First-principles data

At the HSE06 hybrid DFT level, NiPdAu2In8 intermetallic (I4/mmm, #139) shows a lowest optical phonon at the zone centre (negative if imaginary) of 61.56 cm⁻¹.
According to r2SCAN meta-GGA, the barium hafnium selenide Ba2HfSe4 (I4/mmm, #139) (+1% (001) biaxial strain) has a lowest optical phonon at the zone centre (negative if imaginary) of 27.33 cm⁻¹.
According to PET-OMat-S (machine-learned potential), Pd2Cu3In3 intermetallic (P-62m, #189) (remark: doubtful: it relaxed to a cell whose proportions differ from the given one's by over 8%) has a lowest optical phonon at the zone centre (negative if imaginary) of 53.82 cm⁻¹.
At the DFT (PBEsol) level, Pt2AgAu5 intermetallic (I4/mmm, #139) (-3% uniaxial strain parallel to [110]) shows a lowest optical phonon at the zone centre (negative if imaginary) of 56.09 cm⁻¹.
According to MACE-MPA-0 (machine-learned potential), Pb3Si3C8 (R3m, #160) (remark: doubtful: it relaxed to a cell whose proportions differ from the given one's by over 8%) has a lowest optical phonon at the zone centre (negative if imaginary) of 23.51 cm⁻¹.
According to HSE06 hybrid DFT, Rb4AuHCl2 (P2/m, #10) has a lowest optical phonon at the zone centre (negative if imaginary) of 29.51 cm⁻¹.
According to PET-MAD-S 1.6+D3(BJ) (machine-learned potential), InTe (R3m) (-4.5% biaxial strain in the (0001) plane) has a lowest optical phonon at the zone centre (negative if imaginary) of 33.28 cm⁻¹.
According to HSE06 hybrid DFT, Mg2YPd3 intermetallic (P4/mmm, #123) has a lowest optical phonon at the zone centre (negative if imaginary) of 74.67 cm⁻¹.
At the DFT (PBEsol) level, the scandium platinum fluoride ScPtF6 (P-1, #2) shows a lowest optical phonon at the zone centre (negative if imaginary) of 91.16 cm⁻¹.
According to DFT (PBEsol), AlVO4 (F-43m) has a lowest optical phonon at the zone centre (negative if imaginary) of 26.47 cm⁻¹, a mean electronic relative permittivity of 2.567, a long-wavelength refractive index (mean over directions) of 1.602 and a birefringence (extraordinary less ordinary index) of 0.000.
At the HSE06 hybrid DFT level, Tl2TeCl2Br4 (I4/m, #87) shows a lowest optical phonon at the zone centre (negative if imaginary) of -25.56 cm⁻¹.
At the DFT-LDA level, 3R-molybdenum(IV) sulfide (R3m, #160) (applied [1-100]–[0001] shear of +2.4%) shows a lowest optical phonon at the zone centre (negative if imaginary) of 290.3 cm⁻¹.